When Nb6PtC4 (Cmcm, no. 63) is calculated with r2SCAN, the abs. cross section per particle volume (small sphere in water, 400–700 nm) is 14 μm²/μm³ and the abs. cross section per particle volume (small sphere in water, 700–1350 nm) is 4.6 μm²/μm³.

We ran r2SCAN on PtGe4 (P4/nbm, no. 125) and found that its abs. cross section per particle volume (small sphere in water, 400–700 nm) is 9.1 μm²/μm³ and its abs. cross section per particle volume (small sphere in water, 700–1350 nm) is 3.2 μm²/μm³.

When SrRhSn3 (I4mm) is calculated with r2SCAN, the abs. cross section per particle volume (small sphere in water, 400–700 nm) is 18 μm²/μm³ and the abs. cross section per particle volume (small sphere in water, 700–1350 nm) is 5.0 μm²/μm³.

We ran r2SCAN on DyAu3Al7 (R-3c) and found that its abs. cross section per particle volume (small sphere in water, 400–700 nm) is 9.8 μm²/μm³ and its abs. cross section per particle volume (small sphere in water, 700–1350 nm) is 3.4 μm²/μm³.

We ran r2SCAN on Ca2CuIn3 (Cm) and found that its abs. cross section per particle volume (small sphere in water, 400–700 nm) is 18 μm²/μm³ and its abs. cross section per particle volume (small sphere in water, 700–1350 nm) is 5.1 μm²/μm³.

We ran r2SCAN on W3P (I-42m, no. 121) and found that its abs. cross section per particle volume (small sphere in water, 400–700 nm) is 10 μm²/μm³ and its abs. cross section per particle volume (small sphere in water, 700–1350 nm) is 3.1 μm²/μm³.

We ran r2SCAN on Rh2GaAl (P4/mmm) and found that its abs. cross section per particle volume (small sphere in water, 400–700 nm) is 16 μm²/μm³ and its abs. cross section per particle volume (small sphere in water, 700–1350 nm) is 7.6 μm²/μm³.

When PdAu5Ga4 (C2/m, no. 12) is calculated with r2SCAN, the abs. cross section per particle volume (small sphere in water, 400–700 nm) is 18 μm²/μm³ and the abs. cross section per particle volume (small sphere in water, 700–1350 nm) is 3.3 μm²/μm³.